DFT (r2SCAN) predicts that hexagonal CuGaLa in No. 187 has an optical reflectivity R at 450 nm of 50 %, an optical reflectivity R at 550 nm of 47 %, an optical reflectivity R at 633 nm of 56 % and an optical reflectivity R at 650 nm of 58 %.
DFT (r2SCAN) predicts that monoclinic Ba3In2Mg4 in No. 12 has an optical reflectivity R at 450 nm of 51 %, an optical reflectivity R at 550 nm of 48 %, an optical reflectivity R at 633 nm of 55 % and an optical reflectivity R at 650 nm of 56 %.